Simulation summary

A thin film exposing the (010) face of TaPd6Cu5 (about 12 Å thick ({110} on the underlying tetragonal axes), with Au for the outermost Cu) was studied in HISS, where its calculated band gap E_g equals 0.0 eV. Within r2SCAN+rVV10, Y6WO12 in R-3, #148 is found to have a calculated band gap E_g of 3.5 eV. Sc4Sb2PTe in P4/mmm was studied in HSE06, where its calculated band gap E_g equals 0.0 eV. NpGa3 in P4/mmm, #123 (+2.25% uniaxial strain along [110], other dimensions held) was studied in r2SCAN (remark: not the ground state), where its calculated band gap E_g equals 0.0 eV. LaTiNbO6 in Pna2_1, #33 was studied in HSE06, where its calculated band gap E_g equals 4.5 eV. KCaGeCl5 in C2/c, #15 was studied in HSE06, where its calculated band gap E_g equals 4.7 eV. Sc2FeSnSi in C2/m, #12 was studied in HSE06, where its calculated band gap E_g equals 0.0 eV. Within HSE06, YIrPtGe2 in P4/nmm is found to have a calculated band gap E_g of 0.0 eV. MgZn3S3Se in R3m (on the lattice of CdZn3S3Se) was studied in PBEsol, where its calculated band gap E_g equals 1.9 eV. Mg3MnSe4 in P2/c, #13 was studied in HSE06, where its calculated band gap E_g equals 2.4 eV. Within HSE06, Y4CNS2 in P2/m (-0.8% biaxial strain in the (001) plane) is found to have a calculated band gap E_g of 0.0 eV. Within HSE06, TeS7Cl2 in Pnma, #62 is found to have a calculated band gap E_g of 3.0 eV. Within HSE06, Au3AsTe4 in Pmn2_1, #31 (remark: without spin-orbit coupling) is found to have a calculated band gap E_g of 0.1 eV. Within HSE06, SrNbV2O8 in P-3m1 is found to have a calculated band gap E_g of 0.0 eV. ZnBe31O32 in P-4m2 was studied in HSE06, where its calculated band gap E_g equals 8.4 eV. Within r2SCAN+rVV10, AuInTe2 in I-42m, #121 is found to have a calculated band gap E_g of 1.4 eV. Within r2SCAN+U, RbNpCl5 in C2/c, #15 is found to have a calculated band gap E_g of 2.2 eV. YHfTaO6 in P4_2nm, #102 was studied in BLYP, where its calculated band gap E_g equals 3.5 eV. K3Sm3NpS8 in R-3m, #166 was studied in HSE06 (remark: 4f levels left out), where its calculated band gap E_g equals 3.0 eV. Within HSE06, Ag2MgNpS4 in P2/m, #10 is found to have a calculated band gap E_g of 1.8 eV. NaCd2MnBr8 in P2/m, #10 was studied in HSE06, where its calculated band gap E_g equals 1.3 eV. LiNpTi2O8 in C2/m was studied in HSE06, where its calculated band gap E_g equals 2.5 eV. WRu2Li in Fm-3m, #225 was studied in LDA, where its calculated band gap E_g equals 0.0 eV. Fe3PtAs8 in P2/m, #10 was studied in r2SCAN, where its calculated band gap E_g equals 0.0 eV.